According to r2SCAN+rVV10, SnN2Te2 (space group C2/m) has a distance to the convex hull of 60 meV atom⁻¹, an E_coh of 3.69 eV/atom, an electronic DOS g(EF) of 0.24 per eV per atom, an unrenormalized Sommerfeld coefficient γ0 of 2.80 mJ/(mol K²), a density ρ of 4.44 g/cm³ and an energy of formation including the spin-orbit interaction of -0.079 eV/atom.
At the PBEsol+DMFT level, CoIn (space group Pm-3m, #221) shows a linear specific heat coefficient γ of 9.876 mJ/(mol K²).
At the PBEsol+DMFT level, VSn2PtS8 (space group P2/m, #10) (-1.2% strain applied along the [100] axis) shows a linear specific heat coefficient γ of 24.98 mJ/(mol K²).
At the r2SCAN level, CoPt3Si8 (space group Pm-3m, #221) shows an isotropically averaged linear thermal expansion coefficient (TEC) at room temperature of 7.903 ppm/K, a mean Gruneisen parameter ⟨γ⟩ (300 K) of 1.740, a constant-pressure heat capacity (Cp) at room temperature of 264.6 J/(mol K) and an entropy (298.15 K) of 292.1 J/(mol K).
According to r2SCAN, RbHB2P2O9 (space group P2_1/c, #14) has a constant-volume heat capacity (Cv, 50 K) of 40 J/(mol K), a constant-volume heat capacity (Cv, 100 K) of 80 J/(mol K), a constant-volume heat capacity (Cv, 200 K) of 148 J/(mol K), a constant-volume heat capacity (Cv, 298 K) of 202 J/(mol K), a constant-volume heat capacity (Cv, 600 K) of 297 J/(mol K) and a constant-volume heat capacity (Cv, 1000 K) of 340 J/(mol K).
According to r2SCAN, Fe2Pd8Pt (space group C2/m, #12) has a distance to the convex hull of 24 meV atom⁻¹, an E_coh of 4.48 eV/atom, an electronic DOS g(EF) of 0.61 per eV per atom, an unrenormalized Sommerfeld coefficient γ0 of 15.9 mJ/(mol K²), a density ρ of 11.98 g/cm³ and an energy of formation including the spin-orbit interaction of -0.131 eV/atom.
At the r2SCAN level, CaMgAu (space group Pnma, #62) shows a constant-volume heat capacity (Cv, 50 K) of 28.5 J/(mol K), a constant-volume heat capacity (Cv, 100 K) of 52.8 J/(mol K), a constant-volume heat capacity (Cv, 200 K) of 67.8 J/(mol K), a constant-volume heat capacity (Cv, 298 K) of 71.4 J/(mol K), a constant-volume heat capacity (Cv, 600 K) of 74.1 J/(mol K) and a constant-volume heat capacity (Cv, 1000 K) of 74.4 J/(mol K).
At the r2SCAN level, Sr3Pt2Ga3 (space group Cmcm, #63) shows a distance to the convex hull of 27 meV atom⁻¹, an E_coh of 3.95 eV/atom, an electronic DOS g(EF) of 0.51 per eV per atom, an unrenormalized Sommerfeld coefficient γ0 of 9.60 mJ/(mol K²), a density ρ of 7.21 g/cm³ and an energy of formation including the spin-orbit interaction of -0.779 eV/atom.